Simulation summary

Q: What does PET-OMAD-S (machine-learned potential) give for LaMg$_2$ [Fd$\bar{3}$m]?
A: The lowest zone-center optical phonon frequency (negative if imaginary) is 41.81 cm⁻¹.

Q: What does r2SCAN+U give for NiRuAsO$_6$ [P312]?
A: The site magnetic moment (max.) is 1.72 Bohr magnetons, the spontaneous magnetization is 0.00 T and the lowest energy among non-FM spin configurations, referenced to FM is -58 meV per magnetic atom.

Q: What does hybrid DFT (HSE06) give for tetragonal stannous fluoride?
A: The calculated minimum direct band gap is 4.87 eV.

Q: What does DFT (r2SCAN) give for ordered CuSe$_{0.5}$S$_{0.5}$ [P3m1]?
A: The cell volume per atom is 19 Å³/atom.

Q: What does DFT (PBEsol) give for Sr$_3$HfTi$_2$O$_9$ [P$\bar{3}$m1] ((0001)-plane biaxial strain: -3%)?
A: The average ε$_∞$ is 5.562, the directionally averaged long-wavelength refractive index is 2.358 and the optical anisotropy Δn (n$_e$ − n$_o$) is 0.031.

Q: What does PBE0@PBE give for CaO (calcium oxide) (under uniaxial strain of -1.6% in the [111] direction)?
A: The calculated direct gap E$_g$,dir is 6.733 eV.
In the lab, unstrained CaO (NaCl structure, Fm-3m) shows a smallest direct gap of 6.88 eV (2 K, at X).

Q: What does DFT (r2SCAN) give for BaTlInGa$_2$ [I$\bar{4}$m2]?
A: The formation energy per atom is -0.4 eV per atom.

Task: estimate the DFT (PBE) result for MgZr3Cu4 [R-3m].
Answer: elastic shear modulus 34 GPa and modulus of elasticity in tension 92 GPa

Task: estimate the linear response in PBEsol result for CaY$_2$SbPo$_2$ [P$\bar{3}$m1].
Answer: electron-phonon coupling constant λ 0.18

Task: estimate the DFT (PBE) result for a HfVO$_4$(010) slab [Cmmm] (slab thickness = 13.3 Å).
Answer: work function Φ 4.9 eV

Task: estimate the DFT (r2SCAN) result for MoPN [P3m1].
Answer: cell volume per atom 12 Å³/atom

Q: What does PET-OMAD-S (machine-learned potential) give for LiYSe$_2$ [R$\bar{3}$m]?
A: The cell volume per atom is 22 Å³/atom.

Task: estimate the G0W0 from HSE06 result for MnF$_2$ (manganese(II) fluoride) [P$\bar{3}$m1] (start: HSE06).
Answer: G0W0 quasiparticle band gap with an HSE06 starting point 6.95 eV, minimum direct quasiparticle gap within a single spin channel (G_0W_0, HSE06 starting point) 7.01 eV, spin splitting of the conduction band edge (HSE06+G0W0) 0.61 eV and exchange splitting of the valence band maximum from G0W0 on top of HSE06 3.14 eV
When MnF2 (phase not stated) is measured, the band gap is 9.9 eV (polymorph uncertain).

Task: estimate the r2SCAN+rVV10 result for CmPS [Pnma].
Answer: elastic shear modulus 60 GPa and modulus of elasticity in tension 147 GPa

Q: What does DFT (r2SCAN) give for Cs$_4$Ni$_3$PtO$_8$ [Amm2] (remark: the magnetic order is undecided)?
A: The site magnetic moment (max.) is 0.64 Bohr magnetons, the spontaneous magnetization is 0.00 T and the lowest energy among non-FM spin configurations, referenced to FM is 0.0 meV per magnetic atom.

Task: estimate the HSE06, of the electrons alone, at long wavelengths result for cubic lithium zinc antimonide.
Answer: birefringence δ 0.000 and index of refraction (n) 3.730